Calculated properties

DD-RSH-CAM predicts that a N monovacancy (V$_\text{N}$) in barium titanium nitride Ba$_4$TiN$_4$ (P$\bar{1}$, triclinic) (lattice site 2i, frac. coords [0.08, 0.64, 0.14]) (remark: further charges may be stable) has a double donor level (+2/+1) above E$_v$ of 0.74 eV, a double donor level (+2/+1) below E$_c$ of 1.17 eV, a donor level (+1/0) above E$_v$ of 1.90 eV and a donor level (+1/0) below E$_c$ of 0.01 eV.

r²SCAN+rVV10 with HSE06 band edges predicts that a K monovacancy (V$_\text{K}$) in potassium antimonide KSb (P2$_1$/c, monoclinic) (4e site (0.24, 0.67, 0.53)) (remark: further charges may be stable) has an acceptor level (0/−1) above E$_v$ of 0.09 eV and an acceptor level (0/−1) below E$_c$ of 1.14 eV.

hybrid DFT (HSE06) predicts that an O self-interstitial (O$_\text{i}$) in aluminium orthovanadate (P$\bar{1}$, triclinic) has a triple donor level (+3/+2) above E$_v$ of 0.25 eV, a triple donor level (+3/+2) below E$_c$ of 4.47 eV, a double donor level (+2/+1) above E$_v$ of 0.54 eV, a double donor level (+2/+1) below E$_c$ of 4.18 eV, a donor level (+1/0) above E$_v$ of 1.25 eV and a donor level (+1/0) below E$_c$ of 3.46 eV.

hybrid DFT (HSE06) gives a La monovacancy (V$_\text{La}$) in La$_3$BO$_3$N$_2$ (Pnma, orthorhombic) (direct coordinates 0.13 0.25 0.73, Wyckoff symbol 4c) (remark: further charges may be stable) a transition level (+3/−3) above E$_v$ of 1.00 eV and a transition level (+3/−3) below E$_c$ of 1.15 eV.

r²SCAN with HSE06 band edges gives Zn on the La site (Zn$_\text{La}$) in lanthanum zinc arsenide LaZn$_3$As$_3$ (Pnma, orthorhombic) an acceptor level (0/−1) above E$_v$ of 0.01 eV and an acceptor level (0/−1) below E$_c$ of 0.44 eV.

PBE0 predicts that Mg on Zn's site next to a vacancy of Zn in wurtzite ZnO (P63mc) has a donor level (+1/0) above E$_v$ of 0.71 eV, an acceptor level (0/−1) above E$_v$ of 1.10 eV and a double acceptor level (−1/−2) above E$_v$ of 1.46 eV.

hybrid DFT (HSE06) predicts that a vanadium-for-Mg substitution in copper magnesium aluminum selenide CuMg$_2$AlSe$_4$ (I$\bar{4}$2m, tetragonal) has a donor level (+1/0) above E$_v$ of 1.10 eV and a donor level (+1/0) below E$_c$ of 1.62 eV.

r²SCAN+rVV10 with HSE06 band edges predicts that an Er monovacancy (V$_\text{Er}$) in elpasolite Cs$_2$NaErCl$_6$ (remark: further charges may be stable; 4f levels left out) has a transition level (+3/+1) above E$_v$ of 0.37 eV, a transition level (+3/+1) below E$_c$ of 6.34 eV, a triple acceptor level (−2/−3) above E$_v$ of 3.53 eV and a triple acceptor level (−2/−3) below E$_c$ of 3.19 eV.

r²SCAN+rVV10 with HSE06 band edges gives P on Si's site in Ag2ZnSiTe4 (I-4) a donor level (+1/0) above E$_v$ of 0.59 eV, a donor level (+1/0) below E$_c$ of 0.96 eV, an acceptor level (0/−1) above E$_v$ of 1.02 eV and an acceptor level (0/−1) below E$_c$ of 0.53 eV.

hybrid DFT (HSE06) predicts that Sc vacancy in ScTaO4 (Pnc2) (remark: further charges may be stable) has a transition level (+2/0) above E$_v$ of 1.11 eV, a transition level (+2/0) below E$_c$ of 4.13 eV, a transition level (0/−3) above E$_v$ of 1.73 eV and a transition level (0/−3) below E$_c$ of 3.51 eV.

r²SCAN with HSE06 band edges predicts that a C-for-O substitution (C$_\text{O}$) in erbium(III) phosphate (I4$_1$/amd, tetragonal) (remark: further charges may be stable; 4f levels left out) has a double acceptor level (−1/−2) above E$_v$ of 5.28 eV and a double acceptor level (−1/−2) below E$_c$ of 2.80 eV.

r²SCAN+rVV10 with HSE06 band edges predicts that a Ni-for-Mo substitution (Ni$_\text{Mo}$) in moly disulfide (P6$_3$/mmc, hexagonal) (remark: The perfect crystal gains by a distortion that a defect or a carrier set off in another calculation, so it is probably unstable at 0 K, and these numbers are for the undistorted form) has a donor level (+1/0) above E$_v$ of 0.27 eV, a donor level (+1/0) below E$_c$ of 1.47 eV, an acceptor level (0/−1) above E$_v$ of 0.95 eV, an acceptor level (0/−1) below E$_c$ of 0.79 eV, a double acceptor level (−1/−2) above E$_v$ of 1.64 eV and a double acceptor level (−1/−2) below E$_c$ of 0.11 eV.

DFT (r2SCAN) gives Ca on Zr's site next to Ga on Zr's site in monoclinic ZrO2 (P21/c) (remark: the host may rearrange around Ca_Zr–Ga_Zr(0); the host may rearrange around Ca_Zr–Ga_Zr(-1); a level of Ca_Zr–Ga_Zr may be missing) an acceptor level (0/−1) above E$_v$ of 0.13 eV.

hybrid DFT (HSE06) gives O on the As site (O$_\text{As}$) in Ba$_3$(BO$_3$)As (P6$_3$/mmc, hexagonal) a donor level (+1/0) above E$_v$ of 1.32 eV, a donor level (+1/0) below E$_c$ of 0.98 eV, an acceptor level (0/−1) above E$_v$ of 1.97 eV and an acceptor level (0/−1) below E$_c$ of 0.32 eV.

r²SCAN with HSE06 band edges gives a Dy monovacancy (V$_\text{Dy}$) in dysprosium zinc sulfide Dy$_2$ZnS$_4$ (Pnma, orthorhombic) (direct coordinates 0.23 0.25 0.49, Wyckoff symbol 4c) (remark: 4f levels left out) a transition level (+1/−2) above E$_v$ of 1.15 eV, a transition level (+1/−2) below E$_c$ of 2.18 eV, a triple acceptor level (−2/−3) above E$_v$ of 1.38 eV and a triple acceptor level (−2/−3) below E$_c$ of 1.94 eV.

r²SCAN+rVV10 with HSE06 band edges gives a Cd self-interstitial (Cd$_\text{i}$) in ordered Hg$_{0.25}$Cd$_{0.75}$Se (Pmn2$_1$, orthorhombic) (remark: further charges may be stable) a double donor level (+2/+1) above E$_v$ of 1.10 eV, a double donor level (+2/+1) below E$_c$ of 0.03 eV, a donor level (+1/0) above E$_v$ of 1.13 eV and a donor level (+1/0) below E$_c$ of 0.01 eV.